First-principles data

crystal & space group & system & method & result \\
\hline
ordered Mg0.5Cd0.25Zn0.25Se & P-4m2 & -1% isotropic strain within the (110) plane & HSE & theoretical smallest direct gap 2.669 eV \\
La2SnSi2 & Cmmm & - & r²SCAN & CIE 1976 lightness 79; a* value -1; colour coordinate b* 9; chroma C* 9 \\
CO2 & Pbcn & -0.75% isotropic strain within the (100) plane & HSE06+D3 & theoretical energy band gap 8.36 eV \\
MgI2 & P3m1 & - & r2SCAN+D3(BJ) & electron effective mass m* 0.54 m_0 \\